{"compound": "CoNb2O6", "space_group": "C2/m, monoclinic", "method": "r2SCAN+U", "energy separation to the next valence band of the same spin [eV]": 0.10}
{"compound": "SrIn2NpBr8", "space_group": "P2/m, monoclinic", "method": "r2SCAN+rVV10", "energy separation to the next valence band of the same spin [eV]": 0.00}